First-principles data

[MACE-MPA-0 (machine-learned potential)] orthorhombic Sn4SiGe5 in Imm2: unit cell volume = 547.4 Å³, number of formula units Z = 2